DFT results

With DFT (r2SCAN), we obtain for BaPdZn (space group P-6m2, hexagonal) a shear elastic modulus of 18.8 GPa, a Young's modulus (Y) of 49.8 GPa, a Poisson coefficient of 0.33, a crystal density of 6.43 g/cm^3, a bulk modulus −V(∂P/∂V) of 46.5 GPa and a universal anisotropic index of 0.26.
Measurements on TiO2 (phase not stated) find a refractive index of 2.71 (polymorph). Measurements on TiO2 (rutile, P42/mnm) find an electronic permittivity of 7.37 (weighted mean over directions). With DFT-PBEsol, we obtain for TiO$_2$-II (space group Pbcn, orthorhombic) a lowest Γ-point phonon frequency excluding acoustic modes (imaginary reported as negative) of 145.1 1/cm, a mean electronic dielectric constant ε$_∞$ of 7.439 and a long-wavelength refractive index n$_∞$ averaged over polarisation directions of 2.728.